DFT results

compound; space group; method; result
hafnium zirconium oxide (Hf3ZrO8); P-42m; r²SCAN; "cell volume 133.7 Å³; number of formula units Z 1; volume per atom 11.14 Å³"
Cd2STe; P-4m2; DFT-LDA; "volume of the unit cell 111.0 Å³; number of formula units Z 1; volume per atom 27.74 Å³"
potassium indium telluride (KInTe2); I4/mcm; HSE; unit cell volume (Z = 4) 567.0 Å³
MgAs2O6; P-31m; HSE; "unit cell volume (9 atoms) 89.47 Å³; volume per atom 9.941 Å³"
Sn6AsP2Se6; C2/m; r2SCAN+D3(BJ); unit-cell volume (30 atoms) 739.5 Å³
calcium yttrium selenide (Ca3YSe4); Cmmm; r2SCAN+rVV10; "unit-cell volume 399.5 Å³; number of formula units Z 2"
Co2In2SnBi; Cm; r²SCAN; "unit cell volume (Z = 2) 242.3 Å³; volume per atom 20.19 Å³"
MgCu2ZnGa2; P-3m1; HSE; "volume of the unit cell 92.64 Å³; number of atoms in the cell 6"
NiFe2Cl8; C2/m; r2SCAN+U+rVV10; "volume of the unit cell 544.1 Å³; number of formula units Z 2; volume per atom 24.73 Å³"
ZrHfSi2O8; I-4m2; GGA-PBE; "conventional cell volume 266.0 Å³; number of atoms in the cell 24; volume per atom 11.08 Å³"
RbPd2P2; P4/mmm; r²SCAN; "unit cell volume (5 atoms) 113.8 Å³; volume per atom 22.75 Å³"
gadolinium palladium silicide (GdPd2Si2); I4/mmm; r²SCAN; "cell volume V (10 atoms) 171.7 Å³; volume per atom 17.17 Å³"
scandium zirconium nitride (ScZr6N8); Fm-3m; r²SCAN; "volume of the unit cell 748.2 Å³; number of atoms in the cell 60"
SrZnCu2As2; P-3m1; BEEF-vdW; "cell volume V 115.1 Å³; number of atoms in the cell 6"
intermetallic AgMo3; P4/mmm; GGA-PBE; "volume of the conventional unit cell 65.34 Å³; number of formula units Z 1"
Ag2PbCdCl6; R3; GGA-PBEsol; "cell volume V (hexagonal axes) 749.4 Å³; number of formula units Z 3; volume per atom 24.98 Å³"
intermetallic Ti5Ru6Al; Immm; r²SCAN; "unit cell volume 341.3 Å³; number of atoms in the cell 24"
Sb3N5; Cmcm; SevenNet-l3i5 (machine-learned potential); unit cell volume (Z = 4) 451.1 Å³
NaSr2Ge2N2; P21/m; r2SCAN+rVV10; "cell volume V 303.4 Å³; number of formula units Z 2; volume per atom 21.67 Å³"
Ac6OsO12; R-3; r²SCAN; "unit cell volume (hexagonal axes) 1004 Å³; number of formula units Z 3"
ThSbS; P4/nmm; r2SCAN+SOC; conventional cell volume (Z = 2) 151.4 Å³
intermetallic Ti3In2Ga3; P-6m2; GGA-PBE; "unit cell volume 149.0 Å³; number of atoms in the cell 8"
Sr8Y3Cu8Nb4O32B; P1; r2SCAN+U; "volume of the unit cell (56 atoms) 692.2 Å³; volume per atom 12.36 Å³"
Li2SrCaN2; P-4m2; r²SCAN; "unit-cell volume 99.48 Å³; number of formula units Z 1; volume per atom 16.58 Å³"